Computed values

When Ga₂Ir₇La₃ (space group No. 166) is calculated with r²SCAN, the shear modulus of elasticity is 73.7 GPa, the elastic modulus is 195 GPa, the Poisson's ratio σ is 0.33, the ρ is 14.4 g/cc, the bulk modulus is 186 GPa and the universal anisotropy factor AU is 0.17.

When PtBa₂Li (space group No. 160) is calculated with r²SCAN+rVV10, the Li-site Vzz is 0.20 ×10²¹ V/m², the Li-site field-gradient asymmetry parameter is 0.00, the magnitude of e²qQ/h at the Li site is 0.194 MHz and the highest Li NQR frequency is 0.097 MHz.

We ran r²SCAN on Ta₃MnS₆ (space group No. 182) and found that its Drude plasma energy ħΩ_p is 2.33 eV, its √⟨v_F²⟩ is 3.72 ×10⁵ m/s, its interconnect figure of merit ρλ is 34.4 ×10⁻¹⁶ Ω m², its minimum plasma energy ħω_p is 1.19 eV, its maximum plasma frequency is 2.73 eV and its resistivity–mean free path product along the best axis is 24.9 ×10⁻¹⁶ Ω m².

We ran r²SCAN+rVV10 on CdI2-type nickel ditelluride (remark: metallic, and in good metals electrons carry most of the heat) and found that its κe at 300 K (Wiedemann–Franz, r2SCAN) is 28 W/(m K), its ratio of bulk to shear moduli (K/G) is 2.04, its longitudinal speed of sound is 3.44 km s⁻¹, its transverse speed of sound is 1.87 km s⁻¹, its average sound velocity is 2.09 km s⁻¹, its Debye temp. is 220 K and its minimal lattice thermal conductivity (k_min) is 0.50 W/(m K).

When SnIn₂Se (space group No. 122) is calculated with HSE06 (remark: without scattering by electrons, k-mesh untested), the lattice thermal conductivity along the a axis at 300 K from the Boltzmann transport equation with HSE06 is 3.92 W/(m K), the κL along b at 300 K (BTE, HSE06) is 3.92 W/(m K), the lattice thermal conductivity along the c axis at 300 K (BTE, HSE06) is 3.64 W/(m K), the directionally averaged lattice thermal conductivity κL of the isotopically pure crystal at 300 K from the HSE06 phonon BTE is 3.85 W/(m K) and the lattice thermal conductivity along the most conductive direction at 300 K from the Boltzmann transport equation with HSE06 is 3.92 W/(m K).

When the point defect Fe_{Sn} in SnTiBa₂O₆ (space group No. 225) (defect formation energy minimized over growth conditions) is calculated with r²SCAN with HSE06 band edges (remark: further charges may be stable), the E_form at the VBM (q = -1) is 2.25 eV.

When SrAg2RhF8 (space group P2/m) is calculated with HSE06, the calculated bandgap energy is 0.00 eV.

We ran r²SCAN on Sn₂BaO₃ (space group No. 15) and found that its hull distance is 83 meV/atom, its energy of cohesion is 4.82 eV per atom, its ρ is 5.59 g/cc and its energy of formation including the spin-orbit interaction is -1.963 eV per atom.

When aluminum thiophosphate (AlPS₄) (space group No. 112) is calculated with r²SCAN+rVV10 and r²SCAN, the mean longitudinal optical phonon energy is 52 meV.

When SnInAgSe₄ (space group No. 82) is calculated with r²SCAN and r²SCAN+rVV10 (remark: signs depend on the cell's orientation), the electronic contribution to the Pockels coefficient r41 is -4.19 pm/V, the electronic contribution to the Pockels coefficient r63 is -4.24 pm/V, the electronic contribution to the Pockels coefficient r51 is 2.26 pm/V and the electronic contribution to the Pockels coefficient r13 is 2.29 pm/V.

When Ni₃MnLa₂Sb₄ (space group No. 115) is calculated with r²SCAN, the NN Ni–Sb separation is 2.55 Å, the NN Mn–Sb separation is 2.67 Å and the NN La–Sb separation is 3.40 Å.

When β-Mg3As2 (space group P-3m1) is calculated with PBEsol, the cell length a is 4.262 Å, the lattice parameter c is 6.687 Å, the ρ is 3.516 g/cc and the mean nearest-neighbor separation is 2.666 Å. As measured, Mg3As2 (P-3m1) has a = 4.26, c = 6.738 Å (hexagonal high-temperature modification). As measured, Mg3As2 (phase not stated) has a density of 3.148 g/cm³ (298 K).